Calculated properties

Compound, Space group, System, Theory, Remark, Result
Hf2TiPd4Bi4, Pm, -, OFR2, -, N(E) within ~0.4 eV of E_F 0.520 states/eV per atom
Fe5CoRh2, "P4/mmm, tetragonal", -, PBEsol, -, N(E) within ~0.4 eV of E_F 0.806 states/eV per atom; electron spin polarization in an energy window around E_F -45.92 %; shear modulus (VRH average) 97.46 GPa; Young's modulus (Voigt–Reuss–Hill average) 254.3 GPa; highest Γ-point phonon frequency of the simulation cell 309.0 1/cm; largest local magnetic moment (spin contribution) 2.942 μ_B
Mo10B5C, "Cmme, orthorhombic", middle pair, r²SCAN+D3(BJ)-ATM, -, N(E) within ~0.4 eV of E_F 0.517 states/eV per atom
Cu2O3, "Cmmm, orthorhombic", "neutral Cu interstitial, supercell of 30 atoms", LDA, -, N(E) within ~0.4 eV of E_F 0.667 states/eV per atom; total spin moment per cell 0.000 μ_B; largest local magnetic moment (spin contribution) 0.000 μ_B
Pd3Al7, "Im-3m, cubic", -, r2SCAN, doubtful, N(E) within ~0.4 eV of E_F 0.236 states/eV per atom
cubic ZrN, -, "Ce on the Zr site, on 1 of 16 sublattice sites", HSE06, -, N(E) within ~0.4 eV of E_F 0.296 states/eV per atom
ordered Ga2.5Al1.5N3As, "P3m1, trigonal", -, MS1, -, N(E) within ~0.4 eV of E_F 0.098 states/eV per atom
orthorhombic Cr2B, -, -, AM05, "doubtful: the average over energy may be far from the value at the Fermi level itself, and can even change the other way", N(E) within ~0.4 eV of E_F 0.828 states/eV per atom
YPtPdIn, "P63mc, hexagonal", -, HSE06, -, N(E) within ~0.4 eV of E_F 0.474 states/eV per atom
Cu3AsTe4, "I-42m, tetragonal", -, HSE06, -, N(E) within ~0.4 eV of E_F 0.141 states/eV per atom
Nb3VN4, "P3m1, trigonal", -, r2SCAN, -, N(E) within ~0.4 eV of E_F 0.448 states/eV per atom
Sr4PtPd5P6, "Immm, orthorhombic", "neutral Sr interstitial, supercell of 32 atoms", PBEsol, -, N(E) within ~0.4 eV of E_F 0.350 states/eV per atom
CoRhNi4Al8, "P2/m, monoclinic", -, PBEsol, -, N(E) within ~0.4 eV of E_F 0.265 states/eV per atom
Ba3ScRu2O9, "P-3m1, trigonal", -, r2SCAN, -, N(E) within ~0.4 eV of E_F 0.467 states/eV per atom; largest local magnetic moment (spin contribution) 1.513 μ_B
Mo3WIr2Ni2, Fmm2, -, r2SCAN, -, N(E) within ~0.4 eV of E_F 0.703 states/eV per atom; highest Γ-point phonon frequency of the simulation cell 250.4 1/cm; excess enthalpy over a mechanical mixture of Pmmm Mo2IrNi and Pmmm W2IrNi -1.747 meV atom⁻¹
PuCd3, "Pm-3m, cubic", -, TM, not the ground state, N(E) within ~0.4 eV of E_F 2.003 states/eV per atom; largest local magnetic moment (spin contribution) 5.428 μ_B